First-principles data

compound	symmetry	system	theory	remark	result
Ca1 Cl6 Pb2	#12	-	r2SCAN+rVV10	-	mean atomic volume 29.0 Å³ per atom
O4 W1 Zn1	#88	-	r2SCAN+rVV10	-	min. optical phonon freq. at Γ (imag. as negative) -77.72 1/cm
In1 Rh5 Zr2	#55	-	r2SCAN meta-GGA	-	average interband ε₂ between 800 and 2500 nm 28
O5 P1 Rb1 Ti1	#33	Rb self-interstitial	HSE06 hybrid DFT	further charges may be stable	(0/+) CTL above the VBM 3.90 eV; donor ionization energy (0/+) 0.89 eV
Cu5 In2 Mg1	#123	-	r2SCAN meta-GGA	-	ε_2^inter(0.5 eV) 34; ε_2^inter(0.75 eV) 11; ε_2^inter(1 eV) 4.6; ε_2^inter(1.25 eV) 2.3; ε_2^inter(1.5 eV) 1.6; ε_2^inter(2 eV) 12
Ba1 P2 Sn2	#166	temperature: 300	Boltzmann equation in the hybrid HSE06+D3	-	average phonon broadening relative to mode frequency at 300 K from the BTE with the HSE06 hybrid functional 0.59 %; fractional contribution of the wave-like channel to κ_ph at T = 300 K (BTE, HSE06 force constants) 1.18 %
Au1 Cu2 Ga1 Lu4	#166	-	SOGGA	-	electronic DOS in a window of about ±0.2 eV centered on the Fermi energy 0.604 states/eV per atom
BiAsO4	I41/a	-	r2SCAN meta-GGA	-	percent change in lattice parameter a per 1% change in volume 0.26; linear strain along c (%) per 1% increase in volume 0.48
O4 Se1 Zn1	#31	-	r2SCAN meta-GGA	-	mean atomic volume 11.7 Å³ per atom
CsFe2Cl8	C2/m	-	HSE06 hybrid DFT	-	calculated band gap 0.00 eV
HfNbMo14	Cmmm	-	r2SCAN meta-GGA	-	D(E_F) 0.50 per eV per atom
anti-bixbyite Be₃N₂	-	-	r2SCAN meta-GGA	-	electron polaron coupling constant α 0.870; e⁻ polaron binding energy 114 meV; polaron-renormalized electron effective mass 0.44 m_0; hole Fröhlich parameter α_h 1.52; hole-polaron binding energy E_b 202 meV; m* (hole polaron) 1.6 m_0
TaNbN2	Pmma	3 + 3 superlattice	r2SCAN-L	doubtful: it includes the strain energy of another functional's geometry	formation energy per atom -1.24 eV/atom
Ag1 In1 Mn2 Se4	#121	at T = 300 K	r2SCAN+rVV10	-	a-axis lattice thermal conductivity 1.5 W/(m·K); phonon thermal conductivity along b 1.5 W/(m·K); lattice thermal conductivity along the c axis 1.4 W/(m·K)
Cd1 Fe1 Rh1 Sc1	#119	-	DFT (PBEsol)	-	electronic DOS in a window of about ±0.4 eV centered on the Fermi energy 1.172 states/eV per atom; DOS spin polarization near E_F -66.82 %; largest on-site spin moment 2.068 μB
HfGeSe3	Pnma	-	r2SCAN meta-GGA	-	electronic contribution to the dielectric constant from r2SCAN 8.40
URu6P4	P-6m2	-	r2SCAN meta-GGA	-	CIE 1976 lightness 77; redness (a*) 1; b* (CIELAB color) -1; chroma (C*_ab) 1
S3 Se1 W2	#187	-	r2SCAN+rVV10	-	effective mass of electrons 0.47 m_0
Cu1 Hg1 Se2	#122	-	r2SCAN meta-GGA	-	magnetization M 0.00 μ_B/atom
corundum-type Mg4Ta2O9	P-3c1	O vacancy, site 6f at 0.29 0 0.25	r2SCAN with HSE06 band edges	further charges may be stable	(+/2+) CTL above the VBM 3.31 eV; (+/2+) CTL below the CBM 2.65 eV; (0/+) CTL above the VBM 3.91 eV; donor ionization energy (0/+) 2.04 eV
F4̄3m gallium phosphide (100)/Pnma lanthanum scandate (100) interface	-	-	r2SCAN+rVV10	-	work of interfacial separation 1.01 J/m²; minimum distance across the interface d_min 1.89 Å; interface dipole potential 1.46 eV
Fe1 Ga1 Ni2	#123	-	r2SCAN meta-GGA	-	reflectivity (450 nm) 61 %; reflectivity (550 nm) 57 %; reflectivity (633 nm) 58 %; reflectivity (650 nm) 59 %
Al2 O9 Se3 (101̄1)	#176	terminated by half a plane of O, with Se beneath, from the bulk band edges	r2SCAN meta-GGA	-	surface ionisation energy 7.46 eV
O8 P2 Pb1 Ti1	#15	electron carriers	r2SCAN + spin-orbit coupling	-	Seebeck coefficient S at T = 300 K and doping concentration 1e+18 cm⁻³ -727 uV/K; Seebeck coefficient S at T = 300 K and doping concentration 1e+19 cm⁻³ -529 uV/K; Seebeck coefficient S at T = 300 K and doping concentration 1e+20 cm⁻³ -331 uV/K; Seebeck coefficient S at T = 300 K and doping concentration 1e+21 cm⁻³ -138 uV/K
H3 Na2 Rb1	#71	-	r2SCAN meta-GGA	-	static dielectric constant κ 8.3
B2 O4 V1 (110)	#15	O-terminated, with B beneath, from the bulk band edges	HSE06 hybrid DFT	-	surface electron affinity (EA) 1.03 eV
NbW	P4/nmm	-	r2SCAN meta-GGA	metallic, and in good metals electrons carry most of the heat	ratio of bulk to shear moduli (K/G) 2.77; speed of longitudinal sound waves 5.12 km s⁻¹; transverse elastic wave velocity v_t 2.53 km s⁻¹; mean sound speed 2.84 km s⁻¹; Debye temperature 330 K; amorphous limit of the lattice thermal conductivity 0.86 W/(m·K)
Pnma Ru₂Si (001)/Pm3̄m strontium titanate (110) interface	-	-	r2SCAN+rVV10	-	minimum distance across the interface d_min 1.67 Å; interface dipole potential 0.50 eV
Ba7 Ca1 Sr4	#12	-	r2SCAN meta-GGA	-	elastic stiffness constant C44 5.1 GPa; elastic stiffness constant C55 7.0 GPa; elastic stiffness constant C66 7.3 GPa; elastic stiffness constant C15 -3.2 GPa; elastic stiffness constant C25 4.0 GPa; elastic stiffness constant C35 -0.2 GPa
Al1 Hf2 Nb1 O8	#119	-	RS-DDH	-	calculated minimum direct band gap 4.615 eV
Ge11 Si1 Sn2	#160	-	PET-MAD-S 1.6 (machine-learned potential)	-	bulk modulus K 57 GPa
As5 B1 Ga2 In2	#119	uniaxial [110] strain of +1.5%	PET-OMAD-S (machine-learned potential)	-	strain energy per atom 0.981 meV atom⁻¹; uniaxial stress (tension positive) 0.936 GPa